r2SCAN+rVV10 predicts that P4132 Ta3Al2C(110) on Fm-3m Au(110) has a work of interfacial separation of 3.94 J m⁻², a minimum atom–atom distance between film and substrate of 2.47 Å and a contact potential difference Φ(Ta$_3$Al$_2$C) − Φ(Au) of -0.924 eV.